With r2SCAN, we obtain for Ta7B2 (space group Cmmm) a volume of the unit cell of 270.7 Å³ and a number of atoms in the cell of 18.
Calculations on Zn4S3O (space group P63mc) with r2SCAN yield a unit cell volume (16 atoms) of 277.7 Å³.
With r2SCAN+rVV10, we obtain for C14H15NO7 (space group P21) a unit cell volume of 629.0 Å³, a number of formula units Z of 2 and a volume per atom of 8.500 Å³.
With r2SCAN, we obtain for Pt5ZnP (space group P4/mmm) a cell volume (7 atoms) of 104.9 Å³.
With PBE, we obtain for AuGaSe2 (space group P3m1) a unit-cell volume (Z = 1) of 107.3 Å³.
Calculations on Zn3Al5 (space group R-3m) with BEEF-vdW yield a volume of the unit cell (hexagonal axes) of 387.1 Å³ and a number of atoms in the cell of 24.
Calculations on CdZrO2Br2 (space group P4mm) with r2SCAN+rVV10 yield a unit-cell volume (6 atoms) of 113.4 Å³.
With r2SCAN, we obtain for Rh4Zr3Te4 (space group P-43m) a volume of the conventional unit cell (11 atoms) of 248.8 Å³.
Calculations on CoNi2Ag3In6 (space group Pm) with SevenNet-0 (machine-learned potential) yield a volume of the unit cell of 221.1 Å³ and a number of formula units Z of 1.
With r2SCAN, we obtain for SrMg3P (space group Pm-3m) a volume of the unit cell (5 atoms) of 137.8 Å³.
Calculations on CsAlOTe (space group Cmcm) with r2SCAN+rVV10 yield a unit cell volume of 485.0 Å³, a number of atoms in the cell of 16 and a volume per atom of 30.31 Å³.
With rev-vdW-DF2, we obtain for LaZrPt2Ge2 (space group P-3m1) a cell volume V of 120.6 Å³ and a number of atoms in the cell of 6.
Calculations on Pb2ZnF6 (space group I4/mmm) with rVV10 yield a conventional cell volume of 255.8 Å³, a number of atoms in the cell of 18 and a volume per atom of 14.21 Å³.
With PBEsol, we obtain for Mg7Sn (space group P-6m2) a cell volume (8 atoms) of 179.9 Å³.
With r2SCAN+rVV10, we obtain for NaLiZnGa2Te5 (space group P212121) a unit cell volume (Z = 4) of 1141 Å³.
With LDA, we obtain for MgPtPdSi (space group F-43m) a volume of the unit cell of 223.7 Å³ and a number of atoms in the cell of 16.
Calculations on TiFeAl (space group Ama2) with r2SCAN yield a unit cell volume (24 atoms) of 343.9 Å³.
With PET-OMAD-S (machine-learned potential), we obtain for Pb3SeSTe (space group C2/c) a conventional cell volume (24 atoms) of 701.5 Å³ and a volume per atom of 29.23 Å³.
With PET-MAD-S 1.6 (machine-learned potential), we obtain for SnSi5 (space group P3m1) a unit-cell volume of 134.2 Å³ and a number of formula units Z of 1.
Calculations on ZrTi3N2 (space group Amm2) with PET-OMat-S (machine-learned potential) yield a unit cell volume of 160.8 Å³ and a number of atoms in the cell of 12.
With PBEsol, we obtain for SiGe3 (space group P3m1) a conventional cell volume of 263.8 Å³ and a number of atoms in the cell of 12.
With BEEF-vdW, we obtain for PtRh4Au4 (space group I4/mmm) a unit cell volume (Z = 2) of 295.9 Å³ and a volume per atom of 16.44 Å³.
Calculations on La2CrMnS6 (space group Fm-3m) with MACE-MPA-0 (machine-learned potential) yield a volume of the unit cell (40 atoms) of 826.1 Å³.
With r2SCAN+rVV10, we obtain for Ge4SSe2Te (space group Cm) a unit-cell volume (32 atoms) of 777.8 Å³.
With r2SCAN, we obtain for Li4Zn3In (space group P-4m2) a volume of the conventional unit cell of 123.3 Å³ and a number of atoms in the cell of 8.
With r2SCAN+rVV10, we obtain for CsGaSi2O6 (space group I41/a) a unit cell volume of 2549 Å³ and a number of atoms in the cell of 160.
With r2SCAN, we obtain for Gd2MgAu2 (space group P4/mbm) a unit cell volume (Z = 2) of 242.6 Å³.
With PBEsol, we obtain for PtCo3SnS2 (space group R-3m) a volume of the conventional unit cell (hexagonal axes, Z = 3) of 304.1 Å³.
Calculations on AgBr3 (space group R-3m) with PET-OMAD-S (machine-learned potential) yield a cell volume V (hexagonal axes) of 364.0 Å³ and a number of atoms in the cell of 12.
Calculations on InF (space group P63/m) with r2SCAN+rVV10 yield a unit cell volume of 259.7 Å³, a number of formula units Z of 6 and a volume per atom of 21.64 Å³.
Calculations on Eu2Fe(BO3)2 (space group C2/m) with r2SCAN+U yield a conventional cell volume of 253.2 Å³ and a number of atoms in the cell of 22.
Calculations on ZrMoN2 (space group P-6m2) with PBE yield a unit-cell volume of 44.14 Å³, a number of atoms in the cell of 4 and a volume per atom of 11.04 Å³.